Task: estimate the r2SCAN+U result for Fe1 Mg2 O6 Ru1 (R3, rhombohedral) (at a temperature of 300 K).
Answer: median mean free path of heat carriers 55 nm, median group velocity of heat-carrying phonons 4.1 km s⁻¹ and median τ of heat-carrying phonons 12 ps

Task: estimate the HSE06+SOC result for n-type carriers in scheelite-type ZrSiO4 (remark: The electrons are so heavy that they may hop rather than move in bands, which the calculation assumes).
Answer: maximum power factor divided by relaxation time at 300 K 18 ×10¹⁰ W/(m K² s), maximum power factor divided by relaxation time at 600 K 21 ×10¹⁰ W/(m K² s) and maximum power factor divided by relaxation time at 900 K 21 ×10¹⁰ W/(m K² s)

Q: What does r2SCAN+rVV10 give for Pnma SrZrO3(010) on Amm2 BaTiO3(100)?
A: The work of separation W_sep is 3.10 J m⁻², the smallest cross-interface atomic separation is 1.92 Å and the interfacial dipole energy is -2.85 eV.

Q: What does r2SCAN, with independent particles give for Hf1 O1 Sc3 (P4/mmm, tetragonal)?
A: The Im(ñ) of the film at 193 nm is 1.53 and the optical constant n of the film at a wavelength of 193 nm is 1.15.

Q: What does r2SCAN meta-GGA give for Cr2 Na2 Se6 U1 (C2/m, monoclinic)?
A: The magnitude of the Cr quadrupole coupling constant is 2.38 MHz and the highest Cr NQR frequency is 1.19 MHz.

Task: estimate the GGA-PBEsol result for Cl6 Mg1 Sc1 Tl1 (P312, trigonal).
Answer: static k value 9

Task: estimate the r2SCAN+rVV10 result for the (001) surface of Ag2 Cd1 Se2 Si1 Te2 (C2, monoclinic) (terminated by half a layer of Cd over Te, from the bulk band edges).
Answer: valence band maximum below the vacuum level 5.3 eV

Q: What does r2SCAN+U give for O3 Sc1 V1 (Ibca, orthorhombic) (element: Li)?
A: The specific capacity Q at full Li insertion is 23 mAh/g.

Task: estimate the r2SCAN+rVV10 result for C11H10Cl2CuIN2S2 (P-1, triclinic).
Answer: elastic constant C11 16.3 GPa, elastic constant C12 8.0 GPa, elastic constant C13 10.6 GPa, elastic constant C22 25.3 GPa, elastic constant C23 5.1 GPa and elastic constant C33 24.0 GPa

Task: estimate the r2SCAN meta-GGA result for Mg1 O9 Sr3 Ta2 (P-3m1, trigonal) (remark: has imaginary modes).
Answer: largest imaginary phonon frequency -132 1/cm, highest phonon frequency ω_max 884 1/cm and frequency of the highest longitudinal optical (LO) mode at the Γ point 880 1/cm

Task: estimate the HSE06 hybrid DFT result for the (01-12) surface of Bi1 F6 Li1 (R-3, rhombohedral) (terminated by half a layer of F over 2 F and LiBi, from the bulk band edges).
Answer: CBM depth below vacuum 7.1 eV

Task: estimate the r2SCAN meta-GGA result for Pd1 Y2 Zn16 (R3m, rhombohedral).
Answer: hyperbolic bandwidth 0.00 eV and absorptive part ε_2 of the interband dielectric function averaged from 800 to 2500 nm 51

Task: estimate the r2SCAN meta-GGA result for SrSe2O5 (P-1) (at 300 K).
Answer: lattice contribution to the thermal conductivity parallel to a 1.4 W/m-K, b-axis lattice thermal conductivity 1.3 W/m-K and κ_L along c 1.0 W/m-K

Task: estimate the r2SCAN meta-GGA result for Ru1 Y2 Zn6 (P-3m1, trigonal).
Answer: EFG V_zz (Y) 3.78 ×10²¹ V/m², η_Q(Y) 0.00, EFG V_zz (Ru) 3.61 ×10²¹ V/m², η_Q(Ru) 0.00, magnitude of the Ru quadrupole coupling constant 40.2 MHz and highest Ru NQR frequency 12.1 MHz

Q: What does r2SCAN meta-GGA give for Zr2ON2 (P1)?
A: The formation energy relative to the convex hull is 6 meV per atom, the E_coh is 7.16 eV/atom and the mass per unit volume is 5.76 g cm⁻³.

Q: What does vdW-DF-C09 give for the (010) surface of Ba1 Mg5 Pt2 (Immm, orthorhombic) (4.1-Å-thick slab)?
A: The E_vac − E_F is 2.5 eV.

Q: What does PET-OMAD-S (machine-learned potential) give for P2 Sc1 Y2 Zr1 (Immm, orthorhombic) (+1.6% biaxial strain in (001), no Poisson relaxation)?
A: The lowest Γ-point phonon frequency excluding acoustic modes (imaginary reported as negative) is 126.2 1/cm.

Q: What does r2SCAN meta-GGA give for Co5 Fe3 (Cmmm, orthorhombic)?
A: The elastic constant C11 is 295 GPa, the elastic constant C12 is 157 GPa, the elastic constant C13 is 152 GPa, the elastic constant C22 is 367 GPa, the elastic constant C23 is 71.4 GPa and the elastic constant C33 is 372 GPa.

Q: What does r2SCAN meta-GGA give for Bi1 Ge1 Rh2 (Pmc2_1, orthorhombic)?
A: The ε_1 at 633 nm is 4.1 and the absorptive part ε_2 of the complex permittivity for 633 nm light is 25.

Task: estimate the PET-OMat-S (machine-learned potential) result for ordered In0.8Ga0.2N (Imm2, orthorhombic) (remark: without LO-TO splitting).
Answer: ω_max(Γ) 589 1/cm

Q: What does r2SCAN+rVV10 give for LaFe (Fmmm)?
A: The formation enthalpy is 0.2 eV/atom.

Q: What does r2SCAN+rVV10 give for Mg(0001)/4H SiC(0001)A (remark: this method failed a lab check: work of separation)?
A: The work of separation W_sep is 2.65 J m⁻².

Task: estimate the HSE06 hybrid DFT result for BaCaZn2 (R3m).
Answer: theoretical E_gap 0.0 eV

Task: estimate the r2SCAN meta-GGA result for Cr1 Si1 Ti1 (Pnma, orthorhombic).
Answer: density of electronic states at ε_F 0.52 per eV per atom